DFT results

When a P(N) center in a sheet of HfNAt (substituted fraction x = 1/8) is calculated with r²SCAN (remark: doubtful), the ionization potential (IP) is 5.22 eV.